Simulation summary

When Th2CeO6 in P-3m1 is calculated with r²SCAN, the volume of the unit cell is 128.2 Å³, the number of atoms in the cell is 9 and the volume per atom is 14.25 Å³.